Task: estimate the r2SCAN+rVV10 result for Sm2Te5 (space group Cmcm, no. 63).
Answer: absorption cross section per unit volume of a small sphere in water from 400 to 700 nm 21 μm²/μm³ and absorption cross section per unit volume of a small sphere in water from 700 to 1350 nm 3.5 μm²/μm³

Task: estimate the HSE06 result for PbCdSn2Te4 (space group Imma, no. 74) (remark: doubtful).
Answer: density of states N(E) averaged over approximately EF ± 0.4 eV 0.089 states/eV per atom